r²SCAN gives In4SnS4 in #205 a unit-cell volume of 1974 Å³ and a number of atoms in the cell of 72.